DFT results

| formula | symmetry | case | theory | remark | result |
|---|---|---|---|---|---|
| Sc$_{2}$O | #141 | - | r²SCAN | - | shear modulus 75.0 GPa; modulus of elasticity 186 GPa; lateral contraction ratio ν 0.24; mass per unit volume 3.78 g/cc; bulk modulus of elasticity 120 GPa; universal elastic anisotropy index 0.13 |
| UNi$_{2}$P$_{2}$ | #139 | - | r²SCAN | - | shortest Ni–P distance 2.26 angstrom; shortest U–P distance 2.97 angstrom |
| LiBaGdS$_{3}$ | #63 | - | r²SCAN | - | antiferromagnetic ordering temperature 2.7 K; MFA critical temperature T$_{c}$ 6.5 K; Θ$_{CW}$ -6.5 K; energy span of the magnon dispersion 0.48 meV; maximum spin-wave velocity 0.24 km/s |
| LaMn$_{4}$Al$_{8}$ | #139 | - | r²SCAN | - | shear modulus 73.4 GPa; modulus of elasticity 172 GPa; lateral contraction ratio ν 0.17; mass per unit volume 4.53 g/cc; bulk modulus of elasticity 88.1 GPa; universal elastic anisotropy index 0.19 |
| LaAgSn | #194 | - | r²SCAN | - | real part of the relative permittivity at 633 nm 1.3; ε$_{2}$ at 633 nm 15 |
| HfAuZn | #194 | - | r²SCAN | - | enthalpy of formation -0.4 eV atom⁻¹ |
| (110)-oriented Cu$_{2}$HgSiSe$_{2}$Te$_{2}$ surface | #42 | 8.9-Å-thick slab | HISS | - | calculated bandgap 0.0 eV |
| (001)-oriented Zr$_{5}$N$_{2}$ surface | #15 | outermost layer Zr, subsurface Zr and N | r²SCAN | - | surface energy σ 2.2 J m⁻² |
| filled skutterudite Co$_{4}$SnSb$_{12}$ | - | - | r²SCAN | has imaginary modes; without LO-TO splitting | top zone-centre optical mode 251 1/cm |
| B$_{3}$P$_{2}$Sb | #44 | P = 6 GPa | HSE06 | - | calculated bandgap 1.1 eV |
| V3SiC | Cmcm | - | r²SCAN | - | stiffness matrix element C$_{44}$ 105 GPa; stiffness matrix element C$_{55}$ 159 GPa; stiffness matrix element C$_{66}$ 183 GPa |
| Ag$_{2}$Au$_{3}$Ga | #15 | - | r²SCAN | - | volume-normalized absorption cross section of a small nanosphere in water (400–700 nm) 27 μm²/μm³; volume-normalized absorption cross section of a small nanosphere in water (700–1350 nm) 1.8 μm²/μm³ |
| Fe2P2O7 | C2/m | - | HSE06 | - | largest absolute integrated magnetization in any Fe atomic sphere 3.33 μB |
| In$_{6}$Al$_{3}$GaP$_{10}$ | #6 | (100)-plane biaxial strain: -1.5% | r2SCANh | - | calculated bandgap 2.0 eV |
| Hf$_{4}$IrCu | #65 | - | r²SCAN | - | principal component of the electric field gradient at the copper site -4.34 ×10²¹ V/m²; Cu quadrupolar asymmetry parameter η$_{Q}$ 0.07; Cu NQCC (absolute value) 23.1 MHz; highest Cu NQR frequency 11.5 MHz |
| cubic perovskite lanthanum indate | - | - | r²SCAN | - | shear modulus 75 GPa; modulus of elasticity 196 GPa |